Calculated properties

[r2SCAN+rVV10] Mg (0001) [P63/mmc] deposited on Ru (0001) [P63/mmc]: interfacial work of separation = 3.04 J m-2, shortest nearest-neighbour distance across the interface = 2.59 Å, ΔΦ (film relative to the substrate) = -1.28 eV
[r2SCAN+rVV10] R-3 MnTiO3(10-14) on Fm-3m Cs2SnCl6(110): interfacial work of separation = 0.365 J m-2, shortest nearest-neighbour distance across the interface = 2.66 Å, interface dipole potential = 0.480 eV
[r2SCAN+rVV10] TaO2 (100) [P42/mnm] deposited on IrO2 (100) [P42/mnm]: interfacial work of separation = 3.64 J m-2, shortest nearest-neighbour distance across the interface = 1.85 Å, ΔΦ (film relative to the substrate) = -1.14 eV
[r2SCAN+rVV10] Pt3Sn (111)/Hf-terminated SrHfO3 (010) interface (remark: this method failed a lab check: a work of adhesion's change between two substrates): interfacial work of separation = 1.21 J m-2, adhesion work (no more than twice the surface energy of the metal) = 1.21 J m-2, equilibrium wetting angle θeq = 107 deg
[r2SCAN+rVV10] Pb2ZrTiO6 (100) [I4mm] [perovskite (110)] deposited on Si3Ge (210) [P-4m2] [diamond structure (310)]: interfacial work of separation = 1.95 J m-2, shortest nearest-neighbour distance across the interface = 1.68 Å
[r2SCAN+rVV10] I-42d MgGeP2(001) on Fd-3m Mg2GeO4(110), fit 2: interfacial work of separation = 1.78 J m-2, shortest nearest-neighbour distance across the interface = 1.82 Å, interface dipole potential = -0.261 eV
[r2SCAN+rVV10] HfGe2 (010) [Cmcm] deposited on NiSi (001) [Pnma]: interfacial work of separation = 2.90 J m-2, shortest nearest-neighbour distance across the interface = 2.43 Å, ΔΦ (film relative to the substrate) = -0.770 eV
[r2SCAN+rVV10] Rh (111)/baddeleyite-type HfO2 (001) interface (remark: this method failed a lab check: a work of adhesion's change between two substrates): interfacial work of separation = 1.59 J m-2, adhesion work (no more than twice the surface energy of the metal) = 1.59 J m-2, equilibrium wetting angle θeq = 114 deg
[r2SCAN+rVV10] Sn (101) [I41/amd] deposited on Cu (100) [Fm-3m], fit 3: interfacial work of separation = 2.07 J m-2, shortest nearest-neighbour distance across the interface = 2.61 Å, ΔΦ (film relative to the substrate) = -0.139 eV
[r2SCAN+rVV10] Ir3Ge7 (100) [Im-3m] deposited on VRh3 (100) [Pm-3m]: interfacial work of separation = 3.93 J m-2, shortest nearest-neighbour distance across the interface = 2.36 Å, ΔΦ (film relative to the substrate) = -0.37 eV
[r2SCAN+rVV10] Ag5SbS4 (010) [Cmc21] deposited on SnTe (111) [Fm-3m]: interfacial work of separation = 0.38 J m-2, shortest nearest-neighbour distance across the interface = 2.82 Å, interface dipole potential = 0.47 eV
[r2SCAN+rVV10] Pm (0001) [P63/mmc] deposited on SrSn (001) [Cmcm]: interfacial work of separation = 1.54 J m-2, shortest nearest-neighbour distance across the interface = 3.14 Å, ΔΦ (film relative to the substrate) = -0.08 eV
[r2SCAN+rVV10] Sn (101) [I41/amd] deposited on ScAl3C3 (0001) [P63/mmc] (remark: this method failed a lab check: work of separation): interfacial work of separation = 1.75 J m-2
[r2SCAN+rVV10] MgPd (100) [Pm-3m] deposited on TaN (100) [Fm-3m]: interfacial work of separation = 2.44 J m-2, shortest nearest-neighbour distance across the interface = 2.16 Å, ΔΦ (film relative to the substrate) = 1.51 eV
[r2SCAN+rVV10] Cr (110) [Im-3m] deposited on Sc2Si2O7 (010) [C2/m] (remark: this method failed a lab check: work of separation): interfacial work of separation = 1.49 J m-2
[r2SCAN+rVV10] TiS2 (0001) [P-3m1] deposited on ScAl3C3 (0001) [P63/mmc]: interfacial work of separation = 1.92 J m-2, shortest nearest-neighbour distance across the interface = 2.70 Å